r2SCAN with spin–orbit coupling predicts that electrons in CaNNbO<sub>2</sub> (Pmc2<sub>1</sub>) has a S (300 K, doping 1e+18 cm⁻³) of -644 uV/K, a S (300 K, doping 1e+19 cm⁻³) of -447 uV/K, a S (300 K, doping 1e+20 cm⁻³) of -259 uV/K and a S (300 K, doping 1e+21 cm⁻³) of -102 uV/K. DFT-r2SCAN predicts that strontium ye'elimite (Al<sub>6</sub>O<sub>16</sub>SSr<sub>4</sub>) (I-43m) has a number of electrons in occupied 3p states per Al atom of 0.7, a mean energy of the filled aluminum 3p states measured from the valence band edge of -2.53 eV, a number of electrons in occupied 3p states per S atom of 1.2, a mean energy of the filled sulfur 3p states measured from the valence band edge of -6.21 eV, a number of electrons in occupied 2p states per O atom of 5.2 and a mean energy of the filled oxygen 2p states measured from the valence band edge of -1.83 eV. r2SCAN with HSE06 band edges predicts that Cr on Y's site in YPS4 (I41/acd) (site 8a at 0 0.25 0.38, in the growth that favours it most) (remark: further charges may be stable) has a defect formation energy at the valence band maximum (q = +4) of 1.73 eV, a defect formation energy at the valence band maximum (q = +3) of 1.85 eV, a defect formation energy at the valence band maximum (q = +2) of 1.17 eV, a defect formation energy at the valence band maximum (q = +1) of 1.31 eV, a defect formation energy at the valence band maximum (q = 0) of 1.54 eV and a defect formation energy at the valence band maximum (q = -1) of 3.26 eV. DFT-r2SCAN gives Ag4CuI5 (P-1) a high-frequency dielectric constant ε<sub>∞</sub> (r2SCAN) of 4.92. DFT-r2SCAN predicts that Au<sub>4</sub>MnZn<sub>7</sub> (P-1) has an unscreened plasma frequency of 4.12 eV, a Fermi velocity v<sub>F</sub> (rms) of 5.95 ×10⁵ m/s, a bulk resistivity × electron mean free path of 18.9 ×10⁻¹⁶ Ω m², a lowest plasma frequency ω<sub>p</sub> of 3.67 eV, a largest principal plasma frequency of 4.60 eV and a product of resistivity and electron mean free path along the most favourable axis of 15.8 ×10⁻¹⁶ Ω m². r2SCAN+rVV10 predicts that Fm-3m YSe(100) on I-42d CuPN2(101) has a minimum distance across the interface d<sub>min</sub> of 2.24 Å and an interface dipole of -1.67 eV. DFT-r2SCAN gives Sb2(HPO3)3 (P-1) a conduction-band effective mass of 2.60 m0. DFT-r2SCAN gives As<sub>4</sub>Co<sub>3</sub>La<sub>2</sub>Rh (P-4m2) a heat of formation of -0.83 eV atom⁻¹.